Computed values

* tetragonal B2 C2 Er1 (P4/mbm, no. 127): HSE06 undoped Seebeck coefficient (a, 300 K) -1 μV/K, undoped Seebeck coefficient (a, 600 K) -3 μV/K, undoped Seebeck coefficient (a, 900 K) -4 μV/K, undoped Seebeck coefficient (c, 300 K) -12 μV/K, undoped Seebeck coefficient (c, 600 K) -22 μV/K, undoped Seebeck coefficient (c, 900 K) -27 μV/K
* monoclinic InAl$_2$Sb$_3$ (indium aluminum antimonide) (Cc, no. 9): r2SCAN + SOC (remark: The undoped crystal's own electrons and holes change the coefficient by 10 μV/K or more up to 10¹⁸ per cm³ at 900 K, and the second set's often at heavier doping and lower temperature too. Those values hang on the gap, and on giving electrons and holes the same relaxation time. r2SCAN usually makes a gap too narrow. HSE06 gives these bands a gap of 1.39 eV) undoped Seebeck coefficient (best conducting, 600 K) -391 μV/K, undoped Seebeck coefficient (best conducting, 900 K) -278 μV/K, undoped Seebeck coefficient (second, 600 K) -310 μV/K, undoped Seebeck coefficient (second, 900 K) -210 μV/K, undoped Seebeck coefficient (third, 600 K) -156 μV/K, undoped Seebeck coefficient (third, 900 K) -97 μV/K